α-quartz SiO2, S_O-Hf_Si
functional: DFT-r2SCAN
E_bind (energy cost of separating the pair) for (Hf_Si–S_O)[+1] from Hf_Si[0] + S_O[+1]: 0.67 eV
E_bind (energy cost of separating the pair) for (Hf_Si–S_O)[0] from Hf_Si[0] + S_O[0]: 0.14 eV

α-Al2O3, Zr_Al-Cl_O
functional: DFT-HSE06
remark: Cl_O–Zr_Al(-1) has rearranged away from the named sites; the host may rearrange around Cl_O–Zr_Al(-1)
E_bind (energy cost of separating the pair) for (Cl_O–Zr_Al)[-1] from Cl_O[+1] + Zr_Al[-1] + e⁻: 1.82 eV

m-HfO2, Cu_i-C_O
functional: PBE0
remark: C_O–Cu_i(+5) may not be converged; a level of C_O–Cu_i may be missing
E_bind (energy cost of separating the pair) for (C_O–Cu_i)[+5] from C_O[+4] + Cu_i[+1]: -0.03 eV

wurtzite GaN (P63mc), Ge on Ga's site next to P on N's site
functional: DFT-HSE06
E_bind (energy cost of separating the pair) for (Ge_Ga–P_N)[+1] from Ge_Ga[+1] + P_N[0]: 0.14 eV